Simulation summary

Zr3TaAl2C2 (P3m1) by r²SCAN => nearest-neighbour bond length d(Ta–C) 2.20 Å, nearest-neighbour bond length d(Zr–C) 2.27 Å, nearest-neighbour bond length d(Ta–Al) 2.89 Å, nearest-neighbour bond length d(Zr–Al) 3.02 Å